Simulation summary

Formula, Symmetry, Case, Functional, Remark, Result
La5O10Se2Cl3, C2/m, -, DFT-r2SCAN, -, ΔE_hull 13 meV per atom; cohesive energy 5.69 eV atom⁻¹; calculated density 5.01 g/cm3
non-crystalline Ge39Sn8Te53, -, -, r2SCAN+rVV10, a learned potential made the glass, harmonic heat capacity at 500 K 0.234 J g⁻¹ K⁻¹; harmonic heat capacity at 600 K 0.235 J g⁻¹ K⁻¹
Cr4RhIr, F-43m, -, DFT-r2SCAN, -, closest Cr–Cr contact distance 2.30 angstrom; shortest Cr–Rh distance 2.74 angstrom; shortest Cr–Ir distance 2.75 angstrom
SrTlF5, C2/c, 300 K, DFT-r2SCAN, -, percentage ratio of third-order to harmonic forces under classical thermal sampling 20; percentage share of four-phonon interactions in the scattering of heat-conducting phonons 26; wave-like tunneling share of κL in percent 35